We ran r²SCAN on ScGa6Al2 (space group P2_1/c) and found that its ⟨q_Bader⟩(Sc) is 1.37 e, its ⟨q_Bader⟩(Ga) is -0.46 e and its ⟨q_Bader⟩(Al) is 0.69 e.
When FrCs3Br4 (space group Cmmm) (-2.25% biaxial strain parallel to (010)) is calculated with PBEsol, the E(ε) − E(0) is 5.436 meV/atom and the average in-plane normal stress (+ tensile, − compressive) is -0.880 GPa.
We ran r²SCAN on a (0001)-oriented YAlSi2 surface (space group P-3m1) (terminated by Al over Si) and found that its directionally averaged tensile surface stress is 0.7 N/m.
We ran r²SCAN+rVV10 on Fm-3m ErAs(100) on Fm-3m CaSe(100) and found that its shortest nearest-neighbor distance across the interface is 2.91 Å and its dipole potential step across the interface is 0.895 eV.